Calculated properties

Calculations on Rh3Sr4C5 [C2/m, No. 12] (wavelength: 555, thickness: 200) with PBEsol, for the best-conducting or the mean polarisation (remark: above a zero of ε1 at 1.51 eV that is too damped to count) yield a lowest plasmon excitation energy (polarization-averaged or polarized along the best-conducting direction) of 10.84 eV.

Calculations on 1T'-TaTe2 [C2/m] with r²SCAN+D4, for the best-conducting or the mean polarisation (remark: above a zero of ε1 at 1.55 eV that is too damped to count) yield a lowest plasmon excitation energy (polarization-averaged or polarized along the best-conducting direction) of 18.63 eV.

With r²SCAN+rVV10, for the best-conducting or the mean polarisation, we obtain for In2Ca2N [R-3m, No. 166] (remark: above a zero of ε1 at 1.05 eV that is too damped to count) a lowest plasmon excitation energy (polarization-averaged or polarized along the best-conducting direction) of 7.25 eV.

Calculations on PtSc2Ge [P21/m, No. 11] with r²SCAN, for the best-conducting or the mean polarisation (remark: above a zero of ε1 at 2.56 eV that is too damped to count) yield a lowest plasmon excitation energy (polarization-averaged or polarized along the best-conducting direction) of 13.84 eV.